According to r2SCAN meta-GGA, a random solid solution of Y0.875Gd0.125TaO4 in C2/c, #15 has an average sphere-integrated spin moment magnitude per Gd atom of 6.87 Bohr magnetons.